Computed values

Compound & Space group & Case & Theory & Remark & Result \\
\hline
rhombohedral ordered Mg$_{0.5}$Zn$_{0.5}$Se$_{0.5}$S$_{0.5}$ & R3m & Li atom occupying a Zn lattice site (Li$_{\mathrm{Zn}}$), under the most favorable growth conditions for the defect & r2SCAN with HSE06 band edges & further charges may be stable & formation energy (charge 0, Fermi level at VBM) 1.01 eV; formation energy (charge -1, Fermi level at VBM) 1.61 eV \\
triclinic Na$_4$CaCd$_3$Zr$_2$O$_{10}$ & P$\bar{1}$ & gap: HSE06, wavelength: 589, thickness: 500 & DFT-r2SCAN & - & calculated Kane energy E$_P$ of the lowest direct interband transition 0.00 eV \\
orthorhombic CrSnF$_5$ & Immm & - & DFT-HSE06 & - & calculated electronic band gap 3.76 eV \\
tetragonal BaMgInGe$_2$ & I$\bar{4}$m2 & - & DFT-r2SCAN & - & reflectivity for light of wavelength 450 nm 57 %; reflectivity for light of wavelength 550 nm 53 %; reflectivity for light of wavelength 633 nm 48 %; reflectivity for light of wavelength 650 nm 47 % \\